crystal, symmetry, functional, result
MgHg2ZnS4, I-42m, BEEF-vdW, unit-cell volume 393.5 Å³; number of formula units Z 2
Hf, P6/mmm, AM05, volume of the conventional unit cell (3 atoms) 63.93 Å³